* rhombohedral ordered ZnTe0.5Se0.5 in R3m, F substitutional on Se, Δμ at the growth limit of lowest defect ΔHf: r2SCAN+rVV10 with HSE06 band edges midgap formation energy 1.39 eV
* orthorhombic K2NaCaBr5 in Cmc21: r2SCAN+rVV10 mean Bader charge on potassium atoms 0.85 e, mean Bader charge on sodium atoms 0.86 e, mean Bader charge on calcium atoms 1.57 e, mean Bader charge on bromine atoms -0.83 e
* orthorhombic LaRu2IrB2 in Cmmm: DFT-r2SCAN bulk modulus B 232 GPa
* tetragonal TaO2(100)/cubic MgO(100) stack: r2SCAN+rVV10 minimum distance across the interface d_min 1.97 Å, interface dipole potential step ΔV 1.45 eV
* monoclinic Ba2LaIrO6 in C2/m, under biaxial strain of +0.5% in the (001) plane: CHGNet 0.3.0 (machine-learned potential) elastic strain energy -0.001 meV atom⁻¹, mean in-plane stress σ∥ (positive = tensile) 0.164 GPa
* hexagonal Sc4GaC2Bi in P-6m2: DFT-r2SCAN E_f -0.71 eV per atom
* cubic AgGa7 in Fm-3m, Al substitutional on Ga (next to 12 Ga), site fraction 1/28: SG4 N(E) within ~0.4 eV of EF 0.386 states/eV per atom
* monoclinic Fe2Pd8Ag (1 0 0) surface in C2/m, t_film = 13.2 Å: DFT-HSE06 net magnetic moment μ 0.86 μ_B/atom
* monoclinic Mg4PtAg in C2/m: DFT-r2SCAN ε1 at 633 nm -12, Im(ε) at 633 nm 18
* Hf3Ge2 in P4/mbm: DFT-r2SCAN mean Bader atomic volume of hafnium 16.6 Å3, mean Bader atomic volume of germanium 22.0 Å3
* triclinic Nb2Se9(010)/monoclinic AlNbO4(001): r2SCAN+rVV10 with HSE06 band edges VBO (Nb2Se9 − AlNbO4) 3.99 eV, CBO (Nb2Se9 − AlNbO4) 0.358 eV
* orthorhombic Li3AgCl4 in Pmn21: DFT-r2SCAN me* 0.52 m₀